Calculated properties

Formula	Space group	System	Functional	Remark	Result
Ca6HfS8	Fm-3m	conduction-band electrons	r²SCAN + SOC	-	S at carrier concentration 1e+18 cm⁻³ and T = 300 K -518 uV/K; S at carrier concentration 1e+19 cm⁻³ and T = 300 K -323 uV/K; S at carrier concentration 1e+20 cm⁻³ and T = 300 K -151 uV/K; S at carrier concentration 1e+21 cm⁻³ and T = 300 K -47 uV/K
In2SiS3	P-1	conduction-band electrons	r²SCAN + SOC	The undoped crystal's own electrons and holes change the coefficient by 10 μV/K or more up to 10¹⁸ per cm³ at 900 K, and the second set's often at heavier doping and lower temperature too. Those values hang on the gap, and on giving electrons and holes the same relaxation time. r2SCAN usually makes a gap too narrow. HSE06 gives these bands a gap of 1.02 eV	S at carrier concentration 1e+18 cm⁻³ and T = 300 K -510 uV/K; S at carrier concentration 1e+19 cm⁻³ and T = 300 K -314 uV/K; S at carrier concentration 1e+20 cm⁻³ and T = 300 K -131 uV/K; S at carrier concentration 1e+21 cm⁻³ and T = 300 K -39 uV/K
Li2BaCd2Ge2	R-3m	holes	HSE06 + SOC	-	S at carrier concentration 1e+18 cm⁻³ and T = 300 K -13 uV/K; S at carrier concentration 1e+19 cm⁻³ and T = 300 K -13 uV/K; S at carrier concentration 1e+20 cm⁻³ and T = 300 K -13 uV/K
CsAuSe3	C2/c	conduction-band electrons	r²SCAN + SOC	-	S at carrier concentration 1e+18 cm⁻³ and T = 300 K -385 uV/K; S at carrier concentration 1e+19 cm⁻³ and T = 300 K -199 uV/K; S at carrier concentration 1e+20 cm⁻³ and T = 300 K -84 uV/K; S at carrier concentration 1e+21 cm⁻³ and T = 300 K -54 uV/K
Ba2Ca2P2O	I4/mmm	electrons	HSE06 + SOC	-	S at carrier concentration 1e+18 cm⁻³ and T = 300 K -360 uV/K; S at carrier concentration 1e+19 cm⁻³ and T = 300 K -175 uV/K; S at carrier concentration 1e+20 cm⁻³ and T = 300 K -54 uV/K
Sr2SiO4	Fddd	conduction-band electrons	r²SCAN + SOC	-	S at carrier concentration 1e+18 cm⁻³ and T = 300 K -388 uV/K; S at carrier concentration 1e+19 cm⁻³ and T = 300 K -198 uV/K; S at carrier concentration 1e+20 cm⁻³ and T = 300 K -61 uV/K
CsB3H8	Cmcm	holes	r²SCAN + SOC	-	S at carrier concentration 1e+18 cm⁻³ and T = 300 K 782 uV/K; S at carrier concentration 1e+19 cm⁻³ and T = 300 K 583 uV/K; S at carrier concentration 1e+20 cm⁻³ and T = 300 K 385 uV/K; S at carrier concentration 1e+21 cm⁻³ and T = 300 K 187 uV/K
AgZnPS4	Pna21	holes	HSE06 + SOC	-	S at carrier concentration 1e+18 cm⁻³ and T = 300 K 510 uV/K; S at carrier concentration 1e+19 cm⁻³ and T = 300 K 316 uV/K; S at carrier concentration 1e+20 cm⁻³ and T = 300 K 155 uV/K; S at carrier concentration 1e+21 cm⁻³ and T = 300 K 68 uV/K
TeO2	C2/c	holes	HSE06 + SOC	-	S at carrier concentration 1e+18 cm⁻³ and T = 300 K 517 uV/K; S at carrier concentration 1e+19 cm⁻³ and T = 300 K 321 uV/K; S at carrier concentration 1e+20 cm⁻³ and T = 300 K 143 uV/K; S at carrier concentration 1e+21 cm⁻³ and T = 300 K 41 uV/K
cubic Na3PSe4	-	holes	HSE06 + SOC	-	S at carrier concentration 1e+18 cm⁻³ and T = 300 K 532 uV/K; S at carrier concentration 1e+19 cm⁻³ and T = 300 K 336 uV/K; S at carrier concentration 1e+20 cm⁻³ and T = 300 K 156 uV/K; S at carrier concentration 1e+21 cm⁻³ and T = 300 K 50 uV/K
ThPtSn	F-43m	holes	HSE06 + SOC	-	S at carrier concentration 1e+18 cm⁻³ and T = 300 K 526 uV/K; S at carrier concentration 1e+19 cm⁻³ and T = 300 K 336 uV/K; S at carrier concentration 1e+20 cm⁻³ and T = 300 K 180 uV/K; S at carrier concentration 1e+21 cm⁻³ and T = 300 K 60 uV/K
Ba3ZrSn2O9	P-3m1	conduction-band electrons	HSE06 + SOC	-	S at carrier concentration 1e+18 cm⁻³ and T = 300 K -357 uV/K; S at carrier concentration 1e+19 cm⁻³ and T = 300 K -172 uV/K; S at carrier concentration 1e+20 cm⁻³ and T = 300 K -49 uV/K
AgHg2AlS4	I-42m	conduction-band electrons	HSE06 + SOC	-	S at carrier concentration 1e+18 cm⁻³ and T = 300 K -266 uV/K; S at carrier concentration 1e+19 cm⁻³ and T = 300 K -102 uV/K; S at carrier concentration 1e+20 cm⁻³ and T = 300 K -28 uV/K
InP4N7	Pmn21	electrons	HSE06 + SOC	-	S at carrier concentration 1e+18 cm⁻³ and T = 300 K -481 uV/K; S at carrier concentration 1e+19 cm⁻³ and T = 300 K -289 uV/K; S at carrier concentration 1e+20 cm⁻³ and T = 300 K -148 uV/K; S at carrier concentration 1e+21 cm⁻³ and T = 300 K -92 uV/K
Bi3InTa4O16	P1	electrons	r²SCAN + SOC	-	S at carrier concentration 1e+18 cm⁻³ and T = 300 K -637 uV/K; S at carrier concentration 1e+19 cm⁻³ and T = 300 K -439 uV/K; S at carrier concentration 1e+20 cm⁻³ and T = 300 K -244 uV/K; S at carrier concentration 1e+21 cm⁻³ and T = 300 K -74 uV/K
Tl2PtCl6	Fm-3m	conduction-band electrons	r²SCAN + SOC	-	S at carrier concentration 1e+18 cm⁻³ and T = 300 K -534 uV/K; S at carrier concentration 1e+19 cm⁻³ and T = 300 K -338 uV/K; S at carrier concentration 1e+20 cm⁻³ and T = 300 K -156 uV/K; S at carrier concentration 1e+21 cm⁻³ and T = 300 K -43 uV/K
Zr3Ni4Bi2Sb2	I-42m	holes	r²SCAN + SOC	The undoped crystal's own electrons and holes change the coefficient by 10 μV/K or more up to 10¹⁸ per cm³ at 600 K and up to 10¹⁹ at 900 K, and the second set's often at heavier doping and lower temperature too. Those values, of which some even have their sign reversed, hang on the gap, and on giving electrons and holes the same relaxation time. HSE06 gives these bands a gap of 0.59 eV	S at carrier concentration 1e+18 cm⁻³ and T = 300 K 542 uV/K; S at carrier concentration 1e+19 cm⁻³ and T = 300 K 344 uV/K; S at carrier concentration 1e+20 cm⁻³ and T = 300 K 149 uV/K; S at carrier concentration 1e+21 cm⁻³ and T = 300 K 39 uV/K
C8H10K4O13	C2	holes	HSE06 + SOC	The holes are so heavy that they may hop rather than move in bands, which the calculation assumes	S at carrier concentration 1e+18 cm⁻³ and T = 300 K 700 uV/K; S at carrier concentration 1e+19 cm⁻³ and T = 300 K 502 uV/K; S at carrier concentration 1e+20 cm⁻³ and T = 300 K 304 uV/K; S at carrier concentration 1e+21 cm⁻³ and T = 300 K 111 uV/K
Rb2BaMo2O8	R-3m	holes	r²SCAN + SOC	The holes are so heavy that they may hop rather than move in bands, which the calculation assumes	S at carrier concentration 1e+18 cm⁻³ and T = 300 K 741 uV/K; S at carrier concentration 1e+19 cm⁻³ and T = 300 K 543 uV/K; S at carrier concentration 1e+20 cm⁻³ and T = 300 K 347 uV/K; S at carrier concentration 1e+21 cm⁻³ and T = 300 K 170 uV/K
tetragonal NiZn	-	conduction-band electrons	r²SCAN + SOC	The undoped crystal's own electrons and holes change the coefficient by 10 μV/K or more up to 10²¹ per cm³ at 300 K, up to 10²¹ at 600 K and up to 10²¹ at 900 K, and the second set's often at heavier doping and lower temperature too. Those values hang on the overlap, and on giving electrons and holes the same relaxation time	S at carrier concentration 1e+18 cm⁻³ and T = 300 K -3 uV/K; S at carrier concentration 1e+19 cm⁻³ and T = 300 K -3 uV/K; S at carrier concentration 1e+20 cm⁻³ and T = 300 K -3 uV/K; S at carrier concentration 1e+21 cm⁻³ and T = 300 K -3 uV/K
Ag2HgGeTe2Se2	C2	electrons	r²SCAN + SOC	The undoped crystal's own electrons and holes change the coefficient by 10 μV/K or more up to 10¹⁸ per cm³ at 600 K and up to 10¹⁹ at 900 K, and the second set's often at heavier doping and lower temperature too. Those values hang on the gap, and on giving electrons and holes the same relaxation time. r2SCAN usually makes a gap too narrow. HSE06 gives these bands a gap of 0.46 eV	S at carrier concentration 1e+18 cm⁻³ and T = 300 K -186 uV/K; S at carrier concentration 1e+19 cm⁻³ and T = 300 K -75 uV/K; S at carrier concentration 1e+20 cm⁻³ and T = 300 K -65 uV/K
KNO2	Cm	holes	r²SCAN + SOC	-	S at carrier concentration 1e+18 cm⁻³ and T = 300 K 726 uV/K; S at carrier concentration 1e+19 cm⁻³ and T = 300 K 528 uV/K; S at carrier concentration 1e+20 cm⁻³ and T = 300 K 331 uV/K; S at carrier concentration 1e+21 cm⁻³ and T = 300 K 148 uV/K
ErAgSn	P63mc	holes	DFT-HSE06	-	S at carrier concentration 1e+18 cm⁻³ and T = 300 K -11 uV/K; S at carrier concentration 1e+19 cm⁻³ and T = 300 K -11 uV/K; S at carrier concentration 1e+20 cm⁻³ and T = 300 K -10 uV/K; S at carrier concentration 1e+21 cm⁻³ and T = 300 K 6 uV/K
Cu2SiSe2S	Cmc21	holes	r²SCAN + SOC	The undoped crystal's own electrons and holes change the coefficient by 10 μV/K or more up to 10¹⁸ per cm³ at 900 K, and the second set's often at heavier doping and lower temperature too. Those values hang on the gap, and on giving electrons and holes the same relaxation time. r2SCAN usually makes a gap too narrow. HSE06 gives these bands a gap of 1.87 eV	S at carrier concentration 1e+18 cm⁻³ and T = 300 K 517 uV/K; S at carrier concentration 1e+19 cm⁻³ and T = 300 K 321 uV/K; S at carrier concentration 1e+20 cm⁻³ and T = 300 K 145 uV/K; S at carrier concentration 1e+21 cm⁻³ and T = 300 K 51 uV/K
Zn2(HPO3)2·5H2O	P-1	conduction-band electrons	HSE06 + SOC	-	S at carrier concentration 1e+18 cm⁻³ and T = 300 K -497 uV/K; S at carrier concentration 1e+19 cm⁻³ and T = 300 K -301 uV/K; S at carrier concentration 1e+20 cm⁻³ and T = 300 K -127 uV/K; S at carrier concentration 1e+21 cm⁻³ and T = 300 K -31 uV/K
cubic BaZrO3	-	conduction-band electrons	HSE06 + SOC	-	S at carrier concentration 1e+18 cm⁻³ and T = 300 K -516 uV/K; S at carrier concentration 1e+19 cm⁻³ and T = 300 K -322 uV/K; S at carrier concentration 1e+20 cm⁻³ and T = 300 K -153 uV/K; S at carrier concentration 1e+21 cm⁻³ and T = 300 K -47 uV/K
MgCd2O3	P-3m1	conduction-band electrons	HSE06 + SOC	-	S at carrier concentration 1e+18 cm⁻³ and T = 300 K -303 uV/K; S at carrier concentration 1e+19 cm⁻³ and T = 300 K -128 uV/K; S at carrier concentration 1e+20 cm⁻³ and T = 300 K -34 uV/K
vlodavetsite (Ca2Al(SO4)2ClF2·4H2O)	-	conduction-band electrons	HSE06 + SOC	-	S at carrier concentration 1e+18 cm⁻³ and T = 300 K -406 uV/K; S at carrier concentration 1e+19 cm⁻³ and T = 300 K -215 uV/K; S at carrier concentration 1e+20 cm⁻³ and T = 300 K -70 uV/K
Ag2BeSnS4	I-42m	conduction-band electrons	HSE06 + SOC	-	S at carrier concentration 1e+18 cm⁻³ and T = 300 K -312 uV/K; S at carrier concentration 1e+19 cm⁻³ and T = 300 K -135 uV/K; S at carrier concentration 1e+20 cm⁻³ and T = 300 K -40 uV/K
TaTc	Pm-3m	holes	r²SCAN + SOC	The undoped crystal's own electrons and holes change the coefficient by 10 μV/K or more up to 10²¹ per cm³ at 300 K, up to 10²¹ at 600 K and up to 10²¹ at 900 K, and the second set's often at heavier doping and lower temperature too. Those values hang on the overlap, and on giving electrons and holes the same relaxation time. HSE06 gives these bands no gap	S at carrier concentration 1e+18 cm⁻³ and T = 300 K 3 uV/K; S at carrier concentration 1e+19 cm⁻³ and T = 300 K 3 uV/K; S at carrier concentration 1e+20 cm⁻³ and T = 300 K 3 uV/K; S at carrier concentration 1e+21 cm⁻³ and T = 300 K 3 uV/K
YB2C2	P4/mbm	holes	r²SCAN + SOC	The undoped crystal's own electrons and holes change the coefficient by 10 μV/K or more up to 10²¹ per cm³ at 300 K, up to 10²¹ at 600 K and up to 10²¹ at 900 K, and the second set's often at heavier doping and lower temperature too. Those values, of which some even have their sign reversed, hang on the overlap, and on giving electrons and holes the same relaxation time. r2SCAN can close a real gap. HSE06 gives these bands no gap	S at carrier concentration 1e+18 cm⁻³ and T = 300 K -5 uV/K; S at carrier concentration 1e+19 cm⁻³ and T = 300 K -5 uV/K; S at carrier concentration 1e+20 cm⁻³ and T = 300 K -5 uV/K; S at carrier concentration 1e+21 cm⁻³ and T = 300 K -6 uV/K
Ag2GeSeS2	Cmc21	conduction-band electrons	HSE06 + SOC	-	S at carrier concentration 1e+18 cm⁻³ and T = 300 K -275 uV/K; S at carrier concentration 1e+19 cm⁻³ and T = 300 K -108 uV/K; S at carrier concentration 1e+20 cm⁻³ and T = 300 K -30 uV/K